amorphous Si88H12 at 2.281 g/cm³ by r²SCAN+rVV10 (remark: a learned potential made the glass) -> pressure 2.6 GPa
Si–N–H glass (46 at.% Si, 40 at.% N and 14 at.% H, mass density 2.864 g cm⁻³) by r²SCAN+rVV10 (remark: a learned potential made the glass) -> pressure 4.6 GPa